Calculated properties

Within SOGGA, Sn2GeSTe2 (Cm) is found to have a unit-cell volume of 314.5 Å³ and a number of atoms in the cell of 12.
Within rVV10, LiYF4 (I41/a) is found to have a unit-cell volume (Z = 4) of 291.8 Å³.
Within GGA-PBE, Ga2AlPSb2 (Imm2) is found to have a unit cell volume (Z = 2) of 320.8 Å³.
ScIn3P4 (P63mc) was studied in r²SCAN+rVV10, where its unit-cell volume (Z = 2) equals 411.7 Å³ and its volume per atom equals 25.73 Å³.
intermetallic ZrTi2Co3 (P-3m1) was studied in r²SCAN, where its unit cell volume equals 86.70 Å³, its number of formula units Z equals 1 and its volume per atom equals 14.45 Å³.
Within r²SCAN+rVV10, HoIBr2 (C2/m) is found to have a volume of the conventional unit cell of 587.8 Å³ and a number of atoms in the cell of 16.
intermetallic Sc2ZnAl3 (P63/mmc) was studied in GGA-PBEsol, where its cell volume V (12 atoms) equals 207.9 Å³.
Within GGA-PBE, Zn6SSe5 (C2/m) is found to have a volume of the conventional unit cell of 454.7 Å³ and a number of atoms in the cell of 24.
Sc6CuP2 (scandium copper phosphide) (P-62m) was studied in PET-OMat-S (machine-learned potential), where its unit-cell volume equals 172.6 Å³ and its number of atoms in the cell equals 9.
intermetallic Y6Ru5Zn (Cmmm) was studied in r²SCAN, where its unit cell volume equals 478.1 Å³ and its number of atoms in the cell equals 24.
AgBGeS4 (I-4) was studied in PET-MAD-S 1.6 (machine-learned potential), where its cell volume equals 280.9 Å³ and its number of atoms in the cell equals 14.
Within r²SCAN+rVV10, Sr3Ag2S4 (strontium silver sulfide) (R-3m) is found to have a cell volume V (hexagonal axes, 27 atoms) of 655.6 Å³.
Within GGA-PBEsol, intermetallic Hf3AgAu2Zn6 (Immm) is found to have a cell volume V (Z = 2) of 383.0 Å³.
Within SevenNet-0 (machine-learned potential), ordered Mg0.5Cd0.5Al2O4 (F-43m) is found to have a unit cell volume of 577.4 Å³ and a number of atoms in the cell of 56.
CaSeO3 (calcium selenite) (P41) was studied in r²SCAN, where its volume of the conventional unit cell equals 282.4 Å³ and its number of formula units Z equals 4.
Within SevenNet-l3i5 (machine-learned potential), intermetallic LaCoIn4 (Cmcm) is found to have a unit cell volume of 563.4 Å³ and a number of atoms in the cell of 24.
ordered Al0.625Ga0.375N (P-4) was studied in PET-OMat-S (machine-learned potential), where its volume of the unit cell equals 176.9 Å³, its number of atoms in the cell equals 16 and its volume per atom equals 11.05 Å³.
TbFeSi2 (Cmcm) was studied in r²SCAN, where its cell volume equals 268.6 Å³ and its number of atoms in the cell equals 16.
Within HSE, MnNi4 (Immm) (remark: doubtful: it relaxed to a cell whose proportions differ from the given one's by over 8%) is found to have a volume of the unit cell of 118.5 Å³ and a number of formula units Z of 2.
Within HSE, Al2In2N2PAs (Cm) is found to have a conventional cell volume (16 atoms) of 286.2 Å³.
Within GGA-PBEsol, BiScS3 (bismuth scandium sulfide) (P21/m) is found to have a volume of the conventional unit cell (Z = 2) of 246.5 Å³ and a volume per atom of 24.65 Å³.
Within MS2, Pd (Fm-3m) is found to have a unit cell volume of 58.45 Å³, a number of atoms in the cell of 4 and a volume per atom of 14.61 Å³.
Cu2InGaSe4 (copper indium gallium selenide) (I-4) was studied in HSE, where its volume of the conventional unit cell equals 413.1 Å³, its number of formula units Z equals 2 and its volume per atom equals 25.82 Å³.
In6TeSe2S3 (P3m1) was studied in rev-vdW-DF2, where its unit cell volume equals 349.9 Å³ and its number of formula units Z equals 1.